First-principles data

| crystal | space group | functional | result |
|---|---|---|---|
| La4Te3I2 | P-3m1 | vdW-DF-cx | cell volume 320.1 Å³; number of formula units Z 1; volume per atom 35.57 Å³ |
| tetragonal BaSrHfNbO$_{6}$ | I$\bar{4}$m2 | PBE | cell volume (20 atoms) 281.4 Å³; volume per atom 14.07 Å³ |
| monoclinic HfTiZr$_{2}$O$_{8}$ | C2 | rev-vdW-DF2 | cell volume 323.9 Å³; number of formula units Z 2; volume per atom 13.50 Å³ |
| 4H-SnS$_{2}$ | P6$_{3}$mc | HSE06+D3(BJ) | cell volume (6 atoms) 130.3 Å³ |
| tetragonal Pt$_{2}$Pd$_{12}$CdAg | I4/mmm | MACE-MPA-0 (machine-learned potential) | cell volume (32 atoms) 507.4 Å³ |
| tetragonal TaMo$_{2}$ | I4/mmm | PBE | cell volume (6 atoms) 99.14 Å³ |
| rhombohedral K$_{4}$BiSc$_{3}$O$_{8}$ | R$\bar{3}$m | r2SCAN | cell volume (hexagonal axes) 700.8 Å³; number of atoms in the cell 48; volume per atom 14.60 Å³ |
| monoclinic Ca$_{2}$CrSbO$_{6}$ | P2$_{1}$/c | r2SCAN+U+rVV10 | cell volume 227.6 Å³; number of atoms in the cell 20 |
| Ca2MnTaO6 | P21/m | SevenNet-0 (machine-learned potential) | cell volume (20 atoms) 243.9 Å³ |
| trigonal Zr$_{2}$VSe$_{3}$Te$_{3}$ | P3m1 | r2SCAN+rVV10 | cell volume (9 atoms) 240.5 Å³; volume per atom 26.72 Å³ |
| tetragonal FrCs$_{2}$TaO$_{4}$ | I$\bar{4}$2m | r2SCAN | cell volume (Z = 2) 422.1 Å³ |
| LaYO3 | R-3 | AM05 | cell volume (hexagonal axes) 476.0 Å³; number of formula units Z 6 |
| tetragonal CsLiO | P4/nmm | LDA | cell volume 99.55 Å³; number of formula units Z 2; volume per atom 16.59 Å³ |
| tetragonal Ti$_{4}$WIr$_{3}$ | I4/mmm | r2SCAN | cell volume (16 atoms) 239.8 Å³ |
| tetragonal ScGaN$_{2}$ | P4/nmm | PBEsol | cell volume 82.91 Å³; number of formula units Z 2 |
| Nd2HgSnO6 | P4/mmm | MACE-MPA-0 (machine-learned potential) | cell volume 148.1 Å³; number of formula units Z 1; volume per atom 14.81 Å³ |
| monoclinic ZrSi$_{2}$O$_{6}$ | C2/c | HSE06 | cell volume (36 atoms) 463.7 Å³; volume per atom 12.88 Å³ |
| monoclinic HgZn$_{4}$Se$_{3}$Te$_{2}$ | C2 | SevenNet-0 (machine-learned potential) | cell volume (20 atoms) 545.2 Å³ |
| monoclinic Fe$_{5}$Ni$_{2}$ | C2/m | PBEsol | cell volume (Z = 2) 145.2 Å³ |
| Eu2CrMnSb4 | Imm2 | PBE | cell volume 412.5 Å³; number of atoms in the cell 16 |
| Hf2Nb2Zn | I4/mmm | r2SCAN | cell volume (Z = 2) 187.8 Å³ |
| rhombohedral Y$_{8}$Te$_{3}$Se$_{3}$S | R$\bar{3}$m | r2SCAN+rVV10 | cell volume (hexagonal axes, 45 atoms) 1215 Å³ |
| WMo2Rh6Zn | P21/m | PBE | cell volume 289.0 Å³; number of formula units Z 2 |
| tetragonal Na$_{2}$In | I4/mcm | PBEsol | cell volume (Z = 4) 372.8 Å³; volume per atom 31.07 Å³ |